Computed values

crystal  space group  case  method  result  measured
NiIn alloyed with Cu at 4 of 12 Ni positions  -  -  r2SCAN  relative formation volume -6.26 %; heat of formation -0.183 eV/atom; ΔE vs. competing phases 0.0020 eV/atom  -
Ba2Mg2Ga  C2/c  -  r2SCAN  distance to the convex hull 46 meV/atom; cohesive energy of the solid 2.28 eV atom⁻¹; electronic density of states at the Fermi level N(E_F) 0.55 per eV per atom; bare Sommerfeld coefficient 6.50 mJ/(mol K²); crystal density 3.80 g/cm^3  -
Mg1 O10 V4  Amm2  -  r²SCAN+U  Cv (T = 50 K) 40 J/(mol K); Cv (T = 100 K) 105 J/(mol K); Cv (T = 200 K) 208 J/(mol K); Cv (T = 298 K) 267 J/(mol K); Cv (T = 600 K) 336 J/(mol K); Cv (T = 1000 K) 358 J/(mol K)  -
eta-Mn₃N₂  -  -  r2SCAN  Cv (T = 50 K) 12.5 J/(mol K); Cv (T = 100 K) 43.5 J/(mol K); Cv (T = 200 K) 83.5 J/(mol K); Cv (T = 298 K) 101.5 J/(mol K); Cv (T = 600 K) 118.0 J/(mol K); Cv (T = 1000 K) 122.0 J/(mol K)  heat capacity = 29.1 cal/(mol K) (293 K)
Ga3 Pr5  P4/ncc  -  r2SCAN  distance to the convex hull 0.0 meV/atom; electronic density of states at the Fermi level N(E_F) 0.75 per eV per atom; bare Sommerfeld coefficient 14.16 mJ/(mol K²); crystal density 6.54 g/cm^3; net magnetic moment excluding 4f moments 0.66 μB per formula unit  -
Ag1 In2 Ni2  -  slab model of the (0001) surface, around 10 Å in thickness, indices relative to the ordered structure's axes  PBEsol+DMFT  electronic specific heat coefficient 7.915 mJ/(mol K²)  -
Tl  P63/mmc  -  r2SCAN  distance to the convex hull 0.0 meV/atom; cohesive energy of the solid 2.08 eV atom⁻¹; electronic density of states at the Fermi level N(E_F) 0.41 per eV per atom; bare Sommerfeld coefficient 0.96 mJ/(mol K²); crystal density 11.28 g/cm^3  cohesive energy = 1.87 eV per atom (sublimation energy), Sommerfeld coefficient = 1.47 mJ/(mol K²) (α, A3), density = 11.85 g/cm³ (hex)
TaS4  P4/mcc  -  PBEsol  frequency of the lowest Γ-point optical mode (negative values denote imaginary frequencies) 130.5 cm⁻¹; average linear CTE at 300 K 9.665 ppm/°C; Grüneisen parameter at 300 K 1.069; isobaric heat capacity at 300 K 112.30 J/(mol K); entropy at 298.15 K 127.00 J/(mol K)  -
As3 Bi1 La6 Te2  C2/m  -  r²SCAN+rVV10  distance to the convex hull 7 meV/atom; cohesive energy of the solid 5.30 eV atom⁻¹; electronic density of states at the Fermi level N(E_F) 0.39 per eV per atom; bare Sommerfeld coefficient 11.0 mJ/(mol K²); crystal density 6.61 g/cm^3; ΔE_f with SOC -1.793 eV atom⁻¹  -
Ga2 Pd1 Pt3  Pmc2₁  -  r2SCAN  distance to the convex hull 0.0 meV/atom; cohesive energy of the solid 5.08 eV atom⁻¹; electronic density of states at the Fermi level N(E_F) 0.41 per eV per atom; bare Sommerfeld coefficient 5.88 mJ/(mol K²); crystal density 15.51 g/cm^3; ΔE_f with SOC -0.578 eV atom⁻¹  -
Ni5 Sn1 Zn2  I4/mmm  -  r2SCAN  distance to the convex hull 22 meV/atom; cohesive energy of the solid 3.86 eV atom⁻¹; electronic density of states at the Fermi level N(E_F) 0.46 per eV per atom; bare Sommerfeld coefficient 8.72 mJ/(mol K²); crystal density 9.35 g/cm^3; ΔE_f with SOC -0.172 eV atom⁻¹  -
Ag1 Ga2 Sc1  Cmcm  -  r2SCAN  distance to the convex hull 60 meV/atom; cohesive energy of the solid 3.55 eV atom⁻¹; electronic density of states at the Fermi level N(E_F) 0.39 per eV per atom; bare Sommerfeld coefficient 3.68 mJ/(mol K²); crystal density 6.83 g/cm^3  -